| Crystal | Functional | Remark | Result |
|---|---|---|---|
| Al3Sn/hafnium silicate stack | r2SCAN with HSE06 band edges | a learned potential made the glass; doubtful | Schottky barrier height for holes 4.767 eV |
| Mg2Y2O5/gallium nitride interface | r2SCAN with hybrid band edges | a learned potential made the glass | valence-band offset ΔEv (barrier for holes) 1.286 eV |
| NbTl on amorphous Al2O3 | r2SCAN with HSE06 band edges | a learned potential made the glass; doubtful | Schottky barrier height for holes 4.078 eV |
| crystalline PtTa/hafnium oxide stack | r2SCAN with HSE06 band edges | a learned potential made the glass; doubtful | Schottky barrier height for holes 3.704 eV |
| Sc0.7Sr0.3O1.35/gallium nitride interface | r2SCAN with hybrid band edges | a learned potential made the glass | valence-band offset ΔEv (barrier for holes) 0.809 eV |
| crystalline Ta3HfC4/zirconia stack, with 2 O/nm² at the interface | r2SCAN with HSE06 band edges | a learned potential made the glass; doubtful | Schottky barrier height for holes 3.442 eV |
| largely disordered BeRu/zirconia stack, with 4.5 O/nm² at the interface | r2SCAN with HSE06 band edges | a learned potential made the glass; doubtful | Schottky barrier height for holes 3.546 eV |
| Hf0.9Zr0.1O2/4H-SiC interface | r2SCAN with hybrid band edges | a learned potential made the glass | valence-band offset ΔEv (barrier for holes) 2.05 eV |
| Ga0.6Be0.4O0.79N0.34/gallium nitride interface | r2SCAN with hybrid band edges | a learned potential made the glass | valence-band offset ΔEv (barrier for holes) 0.38 eV |
| Si0.8Ti0.2O2/single-layer molybdenum diselenide interface | r2SCAN with hybrid band edges | a learned potential made the glass; this method failed its lab check | valence-band offset ΔEv (barrier for holes) 4.698 eV |
| Tc3Al/alumina stack | r2SCAN with HSE06 band edges | a learned potential made the glass; doubtful | Schottky barrier height for holes 4.243 eV |
| largely disordered V3Sr/alumina stack, with 7 O/nm² at the interface | r2SCAN with HSE06 band edges | a learned potential made the glass; doubtful | Schottky barrier height for holes 5.236 eV |